Computed values

compound & symmetry & method & unit cell volume [Å³] & number of formula units Z \\
\hline
Fe3Co3PdNi5 & Pmm2 & PET-OMat-S (machine-learned potential) & 137.2 & 1 \\